Simulation summary

formula & space group & case & functional & result \\
\hline
cubic RbKSe & F-43m & - & DFT (LDA) & Poisson's ratio (Hill average) 0.326; longitudinal speed of sound in a polycrystal 3.132 km/s; transverse speed of sound in a polycrystal 1.593 km/s; elastic Debye temperature 159.7 K \\
tetragonal Al$_{2}$TeSe$_{4}$ & I4/m & at a pressure of 1.5 GPa & DFT (LDA) & volume 23.2 Å³/atom \\